Simulation summary

AsTeS2 [P1] was studied in HSE06 with spin–orbit coupling, where its Seebeck coefficient S of the undoped material in its most conductive direction at 900 K equals -328 μV/K and its 900 K undoped thermopower along the axis of second-highest σ equals -309 μV/K.